{"formula": "SrNiGeSi2", "sg": "I4mm", "xc": "r2SCAN meta-GGA", "strontium electric field gradient (Vzz) [×10²¹ V/m²]": 1.57, "EFG asymmetry parameter η at the Sr site": 0.00, "absolute value of the nuclear quadrupole coupling constant of strontium [MHz]": 11.5, "highest NQR transition frequency for Sr [MHz]": 1.92, "nickel electric field gradient (Vzz) [×10²¹ V/m²]": -1.33, "EFG asymmetry parameter η at the Ni site": 0.00}
{"formula": "Y4Rh2Ir", "sg": "R-3m", "xc": "r2SCAN meta-GGA", "g(EF) [per eV per atom]": 0.50}
{"formula": "BiSnSbO₆", "sg": "P312", "case": "V_Sn", "xc": "r2SCAN with HSE06 band edges", "remark": "further charges may be stable", "unpaired electron count at charge +1": 1, "unpaired electron count at charge -1": 1, "unpaired electron count at charge -2": 0.00, "unpaired electron count at charge -4": 0.00}
{"formula": "ScRuSn", "sg": "P4/nmm", "xc": "r2SCAN meta-GGA", "cell volume per atom [A^3/atom]": 21}
{"formula": "ordered ZnTe₀.₁₂₅Se₀.₈₇₅", "sg": "F4̄3m", "xc": "r2SCAN meta-GGA", "per-axis rms displacement of Zn atoms from equilibrium at 298 K [Å]": 0.115, "per-axis rms displacement of Te atoms from equilibrium at 298 K [Å]": 0.099, "per-axis rms displacement of Se atoms from equilibrium at 298 K [Å]": 0.098}
{"formula": "Ba₂BiGaO₆", "sg": "Fm3̄m", "xc": "r2SCAN meta-GGA", "gallium 4s occupation number per atom": 0.5, "centre of gravity of the occupied Ga 4s states with respect to the Fermi energy [eV]": -6.06, "gallium 4p occupation number per atom": 0.7, "centre of gravity of the occupied Ga 4p states with respect to the Fermi energy [eV]": -3.67, "oxygen 2p occupation number per atom": 5.1, "centre of gravity of the occupied O 2p states with respect to the Fermi energy [eV]": -1.64}
{"formula": "Nd₃Pt₇Sb₄", "sg": "C2/m", "xc": "r2SCAN meta-GGA", "antimony 5p occupation number per atom": 3.4, "centre of gravity of the occupied Sb 5p states with respect to the Fermi energy [eV]": -4.05}
{"formula": "Ta on 4H-SiC(0001)", "xc": "r2SCAN with HSE06 band edges", "remark": "this method failed its lab check", "n-SBH [eV]": 0.82, "p-SBH [eV]": 2.32, "experiment": "Ta on SiC (4H): Schottky barrier for electrons = 1.1 eV ((0001) face, I-V)"}